{"formula": "NbWB2", "sg": "No. 26", "xc": "r²SCAN", "unit-cell volume (8 atoms) [Å³]": 86.72}
{"formula": "LaPd2B2C", "sg": "No. 139", "xc": "r²SCAN", "unit cell volume [Å³]": 161.4, "number of formula units Z": 2}
{"formula": "InSe", "sg": "No. 58", "xc": "PBEsol", "remark": "doubtful: it relaxed to a cell whose proportions differ from the given one's by over 8%", "cell volume (Z = 4) [Å³]": 204.0, "volume per atom [Å³]": 25.49}
{"formula": "NaCl-type SnSb", "xc": "SCAN", "volume of the conventional unit cell (Z = 4) [Å³]": 228.2}
{"formula": "TiFeAs", "sg": "No. 189", "xc": "PBEsol", "conventional cell volume [Å³]": 118.0, "number of formula units Z": 3, "volume per atom [Å³]": 13.11}
{"formula": "HfZr3Pb2As2", "sg": "P3m1", "xc": "PBEsol", "cell volume [Å³]": 176.8, "number of formula units Z": 1}
{"formula": "GaN", "xc": "PET-OMat-S (machine-learned potential)", "unit-cell volume (Z = 2) [Å³]": 47.02, "volume per atom [Å³]": 11.75}
{"formula": "Mg3PI3", "sg": "No. 6", "xc": "PET-MAD-S 1.6+D3(BJ) (machine-learned potential)", "volume of the conventional unit cell (7 atoms) [Å³]": 233.7}
{"formula": "Y2Ga11O4", "sg": "No. 166", "xc": "r²SCAN", "unit cell volume (hexagonal axes) [Å³]": 892.5, "number of formula units Z": 3}
{"formula": "NiSb", "sg": "F-43m", "xc": "PET-OMat-S (machine-learned potential)", "volume of the conventional unit cell (Z = 4) [Å³]": 184.3}
{"formula": "V6MnFe", "sg": "No. 200", "xc": "r²SCAN", "unit cell volume (8 atoms) [Å³]": 102.7}
{"formula": "LiSbO2", "sg": "C2/c", "xc": "r2SCAN+D4", "cell volume V (16 atoms) [Å³]": 243.5, "volume per atom [Å³]": 15.22}